Crystal; Space group; Case; Functional; HSE06 migration barrier of interstitial Cu along the lowest-energy path [eV]
Ca5 O8 Sc2; C2/m; ion: Cu, by: interstitial, directions: 1; a search for hops corrected in HSE06 (with a learned potential, which alone relaxed some or all structures); 3.34
Al2 Ni6 O9; P-31m; ion: Cu, by: interstitial, directions: 1; HSE06 (on a learned potential's structures, which DFT didn't relax again where its forces were small, with any size correction from that potential's own relaxations, and in HSE06's lattice); 4.28